r²SCAN+U predicts that Sr3CoTi2O9 in P-3m1 has a net moment per formula unit of 0.00 μB.
r²SCANh predicts that calcium magnesium nitride in P-3m1 has a net moment per formula unit of 0.00 μB.
r²SCAN predicts that USbAs in P4/nmm has a net moment per formula unit of 0.00 μB.
rev-vdW-DF2 gives CuIn2S4 in P6_3mc a net moment per formula unit of 0.16 μB.